DFT results

HLaNi₂Si [Cmcm] by r2SCAN meta-GGA -> conventional cell volume (20 atoms) 274.8 Å³
W2BeB [Amm2] by r2SCAN meta-GGA -> volume of the conventional unit cell (8 atoms) 86.32 Å³, volume per atom 10.79 Å³
O₆TeW [P2₁/c] by DFT (PBE) -> unit cell volume (Z = 2) 206.1 Å³
CsO₈Te₃Y [R3̄] by optB86b-vdW -> unit cell volume (hexagonal axes) 1349 Å³, number of atoms in the cell 78
Cd₃PbS₂Te₂ [P3m1] by r2SCAN meta-GGA -> cell volume 256.7 Å³, number of formula units Z 1, volume per atom 32.08 Å³
InSn2Te3 [C2/m] by DFT (PBEsol) -> cell volume V 365.0 Å³, number of atoms in the cell 12
CoFe₆Pt [Amm2] by DFT (PBEsol) -> unit-cell volume 188.8 Å³, number of atoms in the cell 16
CdHgO₂ [I4̄2d] by r2SCAN meta-GGA -> cell volume 272.2 Å³, number of formula units Z 4
Na₄O₅Pt [I4/m] by r2SCAN meta-GGA -> unit cell volume 239.6 Å³, number of atoms in the cell 20, volume per atom 11.98 Å³
Ti5SnIn2O2 [I4/mmm] by HISS -> unit-cell volume 316.7 Å³, number of atoms in the cell 20
S₅Se₃Sn₈ [Cm] by rev-vdW-DF2 -> unit cell volume 822.6 Å³, number of formula units Z 2
Al₇InN₈ [Cm] by HSE06 hybrid DFT -> cell volume V 350.4 Å³, number of formula units Z 2, volume per atom 10.95 Å³